Calculated properties

Compound; Symmetry; Functional; Electronic density of states N(EF) with SO coupling [per eV per atom]
Ag7Zn5Sn; Imm2; r²SCAN; 0.27
Ba2MgCu3Sb4; P-4m2; r2SCAN+rVV10; 0.10